Q: What does OFR2 give for LiPd2 [No. 227]?
A: The cell volume is 388.4 Å³ and the number of formula units Z is 8.

Task: estimate the r2SCAN meta-GGA result for BaCaO2 [Pnma].
Answer: cell volume 281.8 Å³ and number of formula units Z 4

Task: estimate the r2SCAN meta-GGA result for SiSSe [No. 24].
Answer: cell volume (12 atoms) 293.1 Å³

Q: What does PET-OMAD-S (machine-learned potential) give for CuCNSe [No. 160]?
A: The cell volume (hexagonal axes) is 229.2 Å³ and the number of formula units Z is 3.

Q: What does r²SCAN+rVV10 give for NaMgBi [No. 62]?
A: The cell volume is 330.5 Å³, the number of formula units Z is 4 and the volume per atom is 27.54 Å³.

Task: estimate the BEEF-vdW result for Sc3InO [No. 221].
Answer: cell volume (5 atoms) 89.04 Å³

Q: What does vdW-DF-cx give for HfCl4 [No. 13]?
A: The cell volume (Z = 2) is 269.0 Å³ and the volume per atom is 26.90 Å³.

Task: estimate the r2SCAN meta-GGA result for Ba4SnSiO8 [No. 6].
Answer: cell volume 260.0 Å³ and number of formula units Z 1

Q: What does r²SCAN+rVV10 give for α-Mg3N2?
A: The cell volume (Z = 16) is 972.0 Å³.

Q: What does PET-OMAD-S (machine-learned potential) give for hexagonal WO3 [P6/mmm]?
A: The cell volume (12 atoms) is 180.6 Å³ and the volume per atom is 15.05 Å³.

Q: What does r²SCAN+rVV10 give for Sc4O4Se3 [Amm2]?
A: The cell volume (Z = 2) is 332.6 Å³.

Task: estimate the MACE-MPA-0+D3(BJ) (machine-learned potential) result for LuTaO4 [No. 13].
Answer: cell volume (Z = 2) 141.5 Å³

Q: What does DFT (PBEsol) give for Mg4Se3S [R3m]?
A: The cell volume (hexagonal axes) is 762.0 Å³ and the number of formula units Z is 3.

Task: estimate the r2SCAN meta-GGA result for rock-salt HfN [Fm-3m].
Answer: cell volume 91.80 Å³ and number of atoms in the cell 8

Q: What does PET-MAD-S 1.6 (machine-learned potential) give for Y2In3AlN6 [Amm2]?
A: The cell volume is 305.9 Å³ and the number of formula units Z is 2.

Q: What does r2SCAN meta-GGA give for CaZn3Se4 [No. 160]?
A: The cell volume (hexagonal axes) is 608.9 Å³, the number of atoms in the cell is 24 and the volume per atom is 25.37 Å³.